According to r2SCAN meta-GGA, MgIrCuZn (F-43m, #216) has a 5d-projected local density of states at the Fermi level per eV per iridium atom of 0.45, a 3d-projected local density of states at the Fermi level per eV per copper atom of 0.11 and a 3d-projected local density of states at the Fermi level per eV per zinc atom of 0.013.
According to r2SCAN meta-GGA, MgTa6C3S6 (C2/m) has a 5d-projected local density of states at the Fermi level per eV per tantalum atom of 0.43, a 2p-projected local density of states at the Fermi level per eV per carbon atom of 0.053 and a 3p-projected local density of states at the Fermi level per eV per sulfur atom of 0.12.
At the r2SCAN meta-GGA level, V2FeIr9 (P4/mmm, #123) shows a 3d-projected local density of states at the Fermi level per eV per vanadium atom of 0.57, a 3d-projected local density of states at the Fermi level per eV per iron atom of 0.51 and a 5d-projected local density of states at the Fermi level per eV per iridium atom of 0.58.
At the r2SCAN meta-GGA level, LaMgAgZn (F-43m, #216) shows a 5d-projected local density of states at the Fermi level per eV per lanthanum atom of 0.93, a 4f-projected local density of states at the Fermi level per eV per lanthanum atom of 0.098, a 4d-projected local density of states at the Fermi level per eV per silver atom of 0.042 and a 3d-projected local density of states at the Fermi level per eV per zinc atom of 0.007.
According to r2SCAN meta-GGA, Y6PdAl2 (P42/mnm, #136) has a 4d-projected local density of states at the Fermi level per eV per yttrium atom of 0.89, a 4d-projected local density of states at the Fermi level per eV per palladium atom of 0.18 and a 3p-projected local density of states at the Fermi level per eV per aluminum atom of 0.30.
At the r2SCAN meta-GGA level, Mn2FePd5 (I4/mmm) shows a 3d-projected local density of states at the Fermi level per eV per manganese atom of 0.18, a 3d-projected local density of states at the Fermi level per eV per iron atom of 1.97 and a 4d-projected local density of states at the Fermi level per eV per palladium atom of 0.25.
At the r2SCAN meta-GGA level, RhIrGa2 (P4/mmm, #123) shows a 4d-projected local density of states at the Fermi level per eV per rhodium atom of 0.55, a 5d-projected local density of states at the Fermi level per eV per iridium atom of 0.34, a 4s-projected local density of states at the Fermi level per eV per gallium atom of 0.066 and a 4p-projected local density of states at the Fermi level per eV per gallium atom of 0.12.
According to r2SCAN meta-GGA, YScRh (P-62m, #189) has a 4d-projected local density of states at the Fermi level per eV per yttrium atom of 1.46, a 3d-projected local density of states at the Fermi level per eV per scandium atom of 1.22 and a 4d-projected local density of states at the Fermi level per eV per rhodium atom of 0.34.